Calculated properties

When monoclinic Pt4GeSi3 (space group Pm, No. 6) is calculated with PET-OMat-S (machine-learned potential), the unit cell volume (8 atoms) is 125.6 Å³.
We ran PET-MAD-S 1.6 (machine-learned potential) on rhombohedral Mg3S2Se (space group R3, No. 146) and found that its unit cell volume (hexagonal axes) is 859.6 Å³, its number of formula units Z is 6 and its volume per atom is 23.88 Å³.
We ran r²SCAN on V4Mn5Al (space group P4/m) and found that its unit cell volume is 134.5 Å³ and its number of formula units Z is 1.
When orthorhombic NbTe3 (space group Cmcm, No. 63) is calculated with LDA, the unit cell volume is 401.1 Å³, the number of atoms in the cell is 16 and the volume per atom is 25.07 Å³.
When tetragonal scandium orthotantalate (space group P-4m2, No. 115) is calculated with GGA-PBE, the unit cell volume is 64.81 Å³ and the number of formula units Z is 1.
When MgLaNO (space group Pca21) is calculated with GGA-PBEsol, the unit cell volume (Z = 4) is 247.7 Å³.
We ran r²SCAN on BaSnTe2 (space group R-3m) and found that its unit cell volume (hexagonal axes) is 460.0 Å³ and its number of atoms in the cell is 12.
We ran r²SCAN on monoclinic Ba7Cd2Zn4Hf4O21 (space group C2/m, No. 12) and found that its unit cell volume (Z = 2) is 1133 Å³.
When tetragonal RuAuCd2In2 (space group P4/mmm, No. 123) is calculated with GGA-PBEsol, the unit cell volume (24 atoms) is 522.8 Å³.
When cubic BaRu2H6 (space group Fd-3m, No. 227) is calculated with r²SCAN, the unit cell volume (72 atoms) is 689.0 Å³.
We ran r²SCAN on monoclinic Ba4SnSiS8 (space group Pm, No. 6) and found that its unit cell volume (14 atoms) is 402.5 Å³.
When trigonal In3Ga3N5As (space group P3m1, No. 156) is calculated with r²SCAN, the unit cell volume (Z = 1) is 182.8 Å³ and the volume per atom is 15.23 Å³.